First-principles data

Formula  Space group  Theory  Bulk modulus [GPa]
LaCuOTe  P4/nmm, no. 129  r2SCAN  70.5
Y2MnRu2  Immm, no. 71  r2SCAN  101
HfVAl6  P4/mmm, no. 123  r2SCAN  121
Yb(NH2)2  I4_1/amd, no. 141  r2SCAN  41.3
HfSeS  P2_1/m, no. 11  r²SCAN+rVV10  27.3
CsRb3Cu2As2  Pm, no. 6  r²SCAN+rVV10  21.5
AgBSe2  C2/c  r2SCAN  42.5
AgTiVO5  C2/c, no. 15  r2SCAN  69.0